Formula; Theory; Remark; log10 of the solubility limit in cm⁻³
40% SnO₂-alloyed GeO₂ (dopant: N at 10^18.3/cm³, T_growth: 700 °C, anion share: 0.9, hydrogen pressure during growth: 10^−0.5 bar); r²SCAN; "hydrogen from H2 or its compound with the anion, whichever gives it the lower chemical potential; an upper limit"; 10.00